Sn2Zn2AsP3 (C2), Zn-site vacancy, under the most favorable growth conditions for the defect / r²SCAN with HSE06 band edges / formation energy with Fermi level at valence band top (charge +2) 1.20 eV / formation energy with Fermi level at valence band top (charge +1) 1.59 eV / formation energy with Fermi level at valence band top (charge -2) 3.16 eV
W3ZrFr2O12 (C2), O-site vacancy, Wyckoff position 4c at (0.13, 0.69, 0.69), growth conditions giving the defect its lowest formation energy / r²SCAN with HSE06 band edges (remark: further charges may be stable) / formation energy with Fermi level at valence band top (charge +2) -5.69 eV / formation energy with Fermi level at valence band top (charge +1) -2.18 eV
Ag2HgI4 (silver mercury iodide) (P-42m), Na at the Hg position, at the chemical potentials of the host's decomposition phases / r²SCAN+rVV10 with HSE06 band edges (remark: further charges may be stable) / formation energy with Fermi level at valence band top (charge 0) 1.62 eV / formation energy with Fermi level at valence band top (charge -1) 1.67 eV
Mg2Na14Te9 (P-3), Na-site vacancy, Wyckoff position 2c at (0, 0, 0.25), growth conditions giving the defect its lowest formation energy / r²SCAN+rVV10 with HSE06 band edges (remark: further charges may be stable) / formation energy with Fermi level at valence band top (charge 0) 1.00 eV / formation energy with Fermi level at valence band top (charge -1) 1.95 eV
Y2WO6 (yttrium oxytungstate) (P2_12_12_1), C at the O position, Wyckoff position 4a at (0.18, 0.64, 0.82), chemical potentials most favourable to the defect / r²SCAN with HSE06 band edges (remark: further charges may be stable) / formation energy with Fermi level at valence band top (charge -2) 11.06 eV
stibnite antimony sulfide, P at the S position, Wyckoff position 4c at (0.38, 0.25, 0.56), growth conditions giving the defect its lowest formation energy / r²SCAN+rVV10 with HSE06 band edges / formation energy with Fermi level at valence band top (charge +3) -1.40 eV / formation energy with Fermi level at valence band top (charge +2) -0.12 eV / formation energy with Fermi level at valence band top (charge +1) -0.05 eV / formation energy with Fermi level at valence band top (charge 0) 1.19 eV / formation energy with Fermi level at valence band top (charge -1) 1.62 eV
WSc2O6 (P4_2/mnm), C at the O position, 8j site at (0.31, 0.31, 0.35), most favorable growth conditions for the defect / r²SCAN with HSE06 band edges (remark: further charges may be stable) / formation energy with Fermi level at valence band top (charge +4) -5.25 eV / formation energy with Fermi level at valence band top (charge +3) -2.90 eV / formation energy with Fermi level at valence band top (charge +1) 2.71 eV / formation energy with Fermi level at valence band top (charge 0) 5.23 eV / formation energy with Fermi level at valence band top (charge -1) 7.84 eV
PtSi3P2 (P1), interstitial H, in the growth that favours it most / r²SCAN with HSE06 band edges (remark: further charges may be stable) / formation energy with Fermi level at valence band top (charge +1) 0.87 eV / formation energy with Fermi level at valence band top (charge -1) 2.75 eV
CuYTeS (P2_1/c), S antisite on the Te site, under the most favorable growth conditions for the defect / r²SCAN with HSE06 band edges / formation energy with Fermi level at valence band top (charge 0) 0.44 eV
ZnWO4 (zinc tungstate) (P2/c), interstitial O, under the most favorable growth conditions for the defect / r²SCAN with HSE06 band edges (remark: further charges may be stable) / formation energy with Fermi level at valence band top (charge +1) 1.84 eV / formation energy with Fermi level at valence band top (charge 0) 3.23 eV / formation energy with Fermi level at valence band top (charge -1) 6.67 eV / formation energy with Fermi level at valence band top (charge -2) 9.62 eV
NbAu3Te4 (P-43m), Dy at the Au position, under the most favorable growth conditions for the defect / r²SCAN+rVV10 with HSE06 band edges / formation energy with Fermi level at valence band top (charge +2) 1.73 eV / formation energy with Fermi level at valence band top (charge +1) 1.96 eV / formation energy with Fermi level at valence band top (charge 0) 2.76 eV / formation energy with Fermi level at valence band top (charge -2) 5.96 eV
Al2Ca4Si2O11 (C2), Al antisite on the Si site, under the most favorable growth conditions for the defect / r²SCAN with HSE06 band edges (remark: further charges may be stable) / formation energy with Fermi level at valence band top (charge +1) 1.50 eV / formation energy with Fermi level at valence band top (charge 0) 1.23 eV / formation energy with Fermi level at valence band top (charge -1) 2.32 eV